Task: estimate the r2SCAN+rVV10 result for RhS4 [P21/c].
Answer: electrons per atom (filled shells, Rh 4d) 8.0, band centre from the Fermi level (filled shells, Rh 4d) -3.06 eV, electrons per atom (filled shells, S 3p) 4.2 and band centre from the Fermi level (filled shells, S 3p) -3.79 eV

Experimentally, BaTe (Fm-3m) at ambient pressure has a density of 5.13 g/cm³ (298 K).
Q: What does r²SCAN give for B2 BaTe (at 3 GPa)?
A: The lattice constant a is 4.138 Å, the density is 6.210 g/cm³, the mean distance to the nearest neighbour is 3.583 Å, the shortest distance from Te to its first shell of neighbours is 3.583 Å, the longest distance from Te to its first shell of neighbours is 3.583 Å and the change in volume is -7.172 %.

Experimentally, ZnAl2O4 (Fd-3m) has a refractive index of 1.78 (gahnite, at 589 nm).
Task: estimate the r²SCAN result for ZnAl2O4 spinel [Fd-3m].
Answer: lowest optical phonon at the zone centre (negative if imaginary) 193.5 cm⁻¹, mean electronic relative permittivity 3.223, long-wavelength refractive index (mean over directions) 1.795 and birefringence (extraordinary less ordinary index) 0.000

Q: What does r²SCAN give for SnS [Cmc21] (remark: signs depend on the cell's orientation)?
A: The second-harmonic coefficient (d33) is 92.3 pm/V, the second-harmonic coefficient (d31) is 72.6 pm/V and the second-harmonic coefficient (d32) is -62.1 pm/V.

Q: What does r2SCAN+rVV10 give for ordered KTe₀.₅Se₁.₅ [P2₁/c]?
A: The density is 3.55 g/cm³, the energy above competing phases is 8 meV/atom and the cohesive energy is 2.91 eV/atom.

Task: estimate the MACE-MPA-0 (machine-learned potential) result for AgBaGa₃ [I4mm].
Answer: bulk modulus 43 GPa

Task: estimate the r²SCAN result for DyNbO₄ [I4₁/amd].
Answer: electronic permittivity 3.79, lowest optical vibration at Γ 86 cm⁻¹, highest vibration at Γ, with the longitudinal shift 912 cm⁻¹ and mean frequency of the polar vibrations 183 cm⁻¹

Q: What does r2SCAN+rVV10 give for scheelite-type KO₄Tc?
A: The density is 3.43 g/cm³, the energy above competing phases is -154 meV/atom and the cohesive energy is 5.03 eV/atom.

Q: What does r2SCAN+rVV10 shifted to the HSE06 gap give for Ho₃S₈Tl₃U [R3̄m]?
A: The refractive index at 589 nm (across c) is 2.48 and the refractive index at 589 nm (along c) is 2.45.

Q: What does r²SCAN give for FeMn [C2/m]?
A: The volume is 13.0 Å³ per atom.

Q: What does r2SCAN+rVV10 and r2SCAN give for AgCd₂InS₄ [I4̄2m]?
A: The elastic constant (C11) is 74.0 GPa, the elastic constant (C12) is 58.0 GPa, the elastic constant (C13) is 57.5 GPa, the elastic constant (C33) is 72.1 GPa, the elastic constant (C44) is 22.0 GPa and the elastic constant (C66) is 23.1 GPa.

Task: estimate the r²SCAN result for Ge₂Rh₅Sc₂Zr [P4/mbm].
Answer: states at the Fermi level per eV per atom of its element (Sc 3d) 0.40, states at the Fermi level per eV per atom of its element (Zr 4d) 0.26, states at the Fermi level per eV per atom of its element (Rh 4d) 0.26, states at the Fermi level per eV per atom of its element (Ge 4s) 0.032 and states at the Fermi level per eV per atom of its element (Ge 4p) 0.22

Q: What does r2SCAN+rVV10 give for the ThGe(100) (Fm3̄m)/HfN(100) (Fm3̄m) interface?
A: The work of separation is 1.70 J/m², the shortest distance across is 2.73 Å and the contact potential is 1.72 eV.

Task: estimate the HSE06+SOC result for Al0.25Ga0.75Sb/AlAs0.3125Sb0.6875 on GaSb(001).
Answer: electron barrier from the first layer into the second 0.061 eV, hole barrier from the first layer into the second 0.427 eV, calculated first layer's gap 0.880 eV and calculated second layer's gap 1.368 eV

Task: estimate the LDA result for Cd₂PbSeTe₂ [P3m1] (at 2 GPa) (remark: doubtful: the result may owe much to the strain of another method's geometry).
Answer: electron effective mass 0.17 electron masses

Task: estimate the r2SCAN+U result for Ag₂F₈NiSn [P2/m].
Answer: field gradient Vzz (Sn) 7.82 ×10²¹ V/m² and field gradient's asymmetry (Sn) 0.27

Task: estimate the r²SCAN result for C₂RuU₂ [I4/mmm].
Answer: states at the Fermi level per eV per atom of its element (U 6d) 0.17, states at the Fermi level per eV per atom of its element (U 5f) 0.68, states at the Fermi level per eV per atom of its element (Ru 4d) 0.25 and states at the Fermi level per eV per atom of its element (C 2p) 0.042

Task: estimate the r²SCAN result for BaCu₂Rh [R3m].
Answer: mean Bader basin volume (Ba) 28.9 Å³, mean Bader basin volume (Rh) 23.2 Å³ and mean Bader basin volume (Cu) 17.5 Å³

Q: What does r2SCAN and HSE06 give for CoNPSr₂ [P2₁/m]?
A: The electronic permittivity is 8.15, the ionic permittivity is 8.84, the refractive index is 2.85, the birefringence is 1.030, the reflectance below the gap is 0.231 and the electronic polarisability is 17.7 Å³ per formula unit.

Q: What does HSE06 give for ordered Mg₀.₆Zn₀.₄O [R3̄m]?
A: The calculated smallest direct gap is 4.711 eV.

Task: estimate the r²SCAN result for Na₄P₄SiSr₂ [Cc].
Answer: nearest neighbours (Si–P) 2.27 Å, nearest neighbours (Na–P) 2.88 Å and nearest neighbours (Sr–P) 3.03 Å

Task: estimate the PBEsol result for TaFeCo4 [F-43m].
Answer: magnetic moment 1.05 μB per atom

Task: estimate the r²SCAN result for P₄RuSi₄ [P1].
Answer: mean longitudinal polar phonon 43 meV

Task: estimate the r2SCAN+SOC result for sphalerite SeZn.
Answer: undoped carriers of each sign (900 K) 4.4e+14 per cm³